Calculated properties

formula & space group & system & theory & remark & theoretical band gap [eV] & measured \\
\hline
tetragonal ordered ZnSn$_{0.5}$Si$_{0.5}$N$_{2}$ & I-4 & - & HSE06 & - & 2.80 & - \\
weberite-type Ag$_{2}$F$_{7}$InNi & - & - & HSE06 & - & 3.29 & - \\
tetragonal AsO$_{5}$V & P4/nmm & in the VPO$_{5}$ lattice & DD-RSH-CAM & - & 5.24 & - \\
CuFe2Se4 & C2/m & - & HSE06 & doubtful: the cell isn't fully relaxed & 0.00 & - \\
orthorhombic Al$_{4}$FeIrY$_{2}$ & Amm2 & - & r²SCAN & - & 0.00 & - \\
Co10Ge3O16 & R-3m & - & HSE06 & - & 3.36 & - \\
2H-MoTe2 & P63/mmc & -2% biaxial strain in the (0001) plane & DD-r2SCANH & - & 1.10 & unstrained MoTe2 (2H, P63/mmc): band gap 1.0 eV \\
MgAlInPbO6 & R3 & - & PBE0 & - & 3.65 & - \\
orthorhombic AgKO$_{2}$Rb$_{2}$ & Pnnm & - & HSE06 & - & 2.99 & - \\
C15H30O4 & P1 & - & HSE06 & - & 6.89 & - \\
monoclinic GaInSSe$_{2}$ & Cc & - & HISS & - & 2.52 & - \\
trigonal BaHfO$_{8}$P$_{2}$ & P-3m1 & - & v2-sregTM & - & 4.64 & - \\
monoclinic C$_{17}$H$_{15}$ClO$_{2}$ & P2$_{1}$ & - & HSE06 & - & 2.72 & - \\
tetragonal ordered Hg$_{0.6}$Zn$_{0.4}$S & I-4m2 & +1% strain along [001], no Poisson relaxation & HSE06 & - & 1.24 & - \\
orthorhombic In$_{2}$Te$_{3}$ & Cmc2$_{1}$ & (001) plane strained biaxially by +0.5% & HSE12 & - & 1.00 & unstrained In2Te3 (α, F-43m): band gap 1.2 eV (0 K) \\
monoclinic Bi$_{2}$LaNa$_{3}$S$_{6}$ & C2/m & - & HSE06 & - & 2.96 & - \\